We ran r²SCAN on NiAu6Zn3 (P2_1/m) and found that its states at the Fermi level is 0.35 per eV per atom.
We ran r²SCAN+rVV10 on cyclotriborazane (B3N3H12) and found that its energy above hull is 53 meV/atom, its cohesive energy is 3.83 eV/atom and its density is 1.02 g/cm³. When B3N3H12 (orthorhombic) is measured, the density is 0.96 g/cm³ (298 K).
We ran r²SCAN on NbCr4Sn (F-43m) and found that its colour CIELAB (L*) is 83, its colour CIELAB (a*) is -5, its colour CIELAB (b*) is 5 and its colour CIELAB (C*) is 7.
We ran r²SCAN on Sc10Ga3As3 (P-62m) and found that its nearest neighbours (Sc–As) is 2.72 Å and its nearest neighbours (Sc–Ga) is 2.73 Å.
We ran r²SCAN on CsPuMo2O8 (P-3m1) and found that its energy above hull is 23 meV/atom, its cohesive energy is 5.68 eV/atom, its density is 4.40 g/cm³ and its formation energy with spin-orbit coupling is -2.495 eV/atom.
When Ca4Mn3O10 (Pbca) is calculated with r²SCAN+U, the shear modulus is 94.3 GPa, the Young's modulus is 239 GPa, the Poisson ratio is 0.27, the density is 4.37 g/cm³, the hydrostatic bulk modulus is 172 GPa and the universal anisotropy index is 0.13.
When a 2D sheet of Mo2S2SeTe (+2.4% biaxial strain in its plane) is calculated with HSE12s (remark: doubtful), the ionization energy is 6.13 eV.
When CsCrUO6(OH)·H2O (P2_1/c) is calculated with HSE, the theoretical least direct gap is 3.89 eV, the theoretical band gap with spin-orbit coupling is 3.76 eV and the theoretical least direct gap with spin-orbit coupling is 3.76 eV.
We ran r²SCAN on Hf2Pt9Ag (P4/mmm) and found that its elastic constant (C11) is 318 GPa, its elastic constant (C12) is 193 GPa, its elastic constant (C13) is 192 GPa, its elastic constant (C33) is 316 GPa, its elastic constant (C44) is 105 GPa and its elastic constant (C66) is 111 GPa.
We ran r²SCAN+rVV10 on I4/mmm La2O2Te(101) on F-43m AlAs(110) and found that its work of separation is 0.37 J/m², its shortest distance across is 3.15 Å and its interface dipole is -1.08 eV.
We ran r²SCAN+rVV10 on C6H2Cl3I (P2_1/c) and found that its electron density of states mass is 5.1 m_e, its effective density of conduction states at 300 K is 2.8e+20 per cm³, its distance to the next conduction band is 0.00 eV, its hole mass is 3.1 m_e, its hole density of states mass is 5.7 m_e and its effective density of valence states at 300 K is 3.4e+20 per cm³.
When NaLiMgS2 (I-4m2) is calculated with PET-OMAD-S (machine-learned potential), the lowest optical phonon at the zone centre (negative if imaginary) is -57.72 cm⁻¹.
When Nowotny chimney-ladder Mn15Si26 is calculated with rev-vdW-DF2, the spin moment of Mn is 0.00 μB.
We ran r²SCAN+U on CaLa2CrO6 (P-1) and found that its largest spin moment within a sphere is 1.67 μB.
We ran r²SCAN on a neutral Pt vacancy (site 1 of 4) in YZr2Pt9 (P4/mmm) (24-atom cell) and found that its mean outward shift of the defect site's first shell of neighbours is 0.002 Å and its largest shift of a host atom is 0.031 Å.
When copper manganite (CuMn2O4) (Imma) is calculated with r²SCAN+U, the effective density of valence states at 300 K is 7.8e+19 per cm³, the distance to the next valence band of its spin is 0.09 eV and the distance to the valence top of the other spin is 0.38 eV.
We ran r²SCAN on Sr8Al7 (P2_13) and found that its log moment slope with log volume is -0.14 and its hydrostatic bulk modulus is 29.3 GPa.
When mobile electrons in Ba(BF4)(PF6) (P-62m) is calculated with r²SCAN with spin–orbit coupling, the Seebeck coefficient at 900 K (doping 1e+18 per cm³) is -578 μV/K, the Seebeck coefficient at 900 K (doping 1e+19 per cm³) is -380 μV/K and the Seebeck coefficient at 900 K (doping 1e+20 per cm³) is -191 μV/K.
When GeIn4STe6 (P-3m1) (-1% biaxial strain in the (0001) plane) is calculated with HSE, the density of states within about 0.4 eV of the Fermi level is 0.157 states/eV per atom.
We ran HSE on Ga2Al4O8(O2) (Pnnm) and found that its theoretical least direct gap is 5.72 eV and its theoretical band gap with spin-orbit coupling is 5.66 eV.
We ran r²SCAN+rVV10 on TlGdSe4 (P4/nbm) and found that its mean Bader charge (Tl) is 0.59 e, its mean Bader charge (Gd) is 1.81 e and its mean Bader charge (Se) is -0.60 e.
When SrIrO4 (Pbcm) is calculated with r²SCAN, the bulk modulus is 131 GPa.
When InCrTaO6 (P4_2nm) is calculated with r²SCAN+U, the electron mass (in the ab plane) is 3.5 m_e and the electron mass (along c) is 11 m_e.
When C6H12N4OS (P-1) is calculated with r²SCAN+rVV10, the bulk over shear modulus is 2.12, the longitudinal sound speed is 4.31 km/s, the transverse sound speed is 2.32 km/s, the mean sound speed is 2.59 km/s, the Debye temperature is 372 K and the minimum lattice thermal conductivity is 1.2 W/(m K).
When LiUSn2S5 (Cmc21) is calculated with r²SCAN+rVV10, the field gradient Vzz (Li) is -0.121 ×10²¹ V/m², the field gradient's asymmetry (Li) is 0.62, the quadrupole coupling size (Li) is 0.117 MHz and the highest NQR line (Li) is 0.062 MHz.
When AcIrH4 (C2/c) is calculated with r²SCAN, the elastic constant (C11) is 114 GPa, the elastic constant (C12) is 54.9 GPa, the elastic constant (C13) is 50.6 GPa, the elastic constant (C22) is 109 GPa, the elastic constant (C23) is 52.4 GPa and the elastic constant (C33) is 124 GPa.
We ran r²SCAN+rVV10 on CrPSe3S (C2/m) and found that its mean Bader basin volume (Cr) is 10.6 Å³, its mean Bader basin volume (P) is 13.6 Å³, its mean Bader basin volume (Se) is 28.4 Å³ and its mean Bader basin volume (S) is 25.2 Å³.
When Zr2Te3 (R-3c) is calculated with r²SCAN+rVV10, the bulk modulus is 60 GPa.
We ran r²SCAN+rVV10 on Tl4AlF7 (C2/m) and found that its energy above hull is 35 meV/atom, its cohesive energy is 4.19 eV/atom, its density is 7.46 g/cm³ and its formation energy with spin-orbit coupling is -2.512 eV/atom.
We ran r²SCAN+U+rVV10 on RbMnVI6 (C2) and found that its energy of formation is -0.88 eV/atom.
We ran r²SCAN+rVV10 on Pd (111) (Fm-3m) grown on Mg3Sb2 (10-11) (P-3m1) (remark: this method failed a lab check: work of separation) and found that its work of separation is 2.16 J/m².
When Cm2GeMoO8 (I-4) is calculated with r²SCAN, the energy above hull is 0.0 meV/atom, the cohesive energy is 6.09 eV/atom, the density is 8.54 g/cm³, the net moment is 0.00 μB per formula unit and the formation energy with spin-orbit coupling is -2.759 eV/atom.